Calculated properties

compound & space group & functional & result \\
\hline
Nb3MoCo12 & P4/mmm & SevenNet-0 (machine-learned potential) & cell volume V (Z = 1) 192.9 Å³; volume per atom 12.06 Å³ \\
CdHgSSe & R3m & MACE-MPA-0 (machine-learned potential) & cell volume V (hexagonal axes) 343.7 Å³; number of formula units Z 3; volume per atom 28.64 Å³ \\
CaSb$_3$F$_{15}$ & P2$_1$2$_1$2$_1$ & r2SCAN & cell volume V 1246 Å³; number of atoms in the cell 76; volume per atom 16.39 Å³ \\
ScBN$_2$ & P$\bar{6}$2m & LDA & cell volume V 121.5 Å³; number of formula units Z 3 \\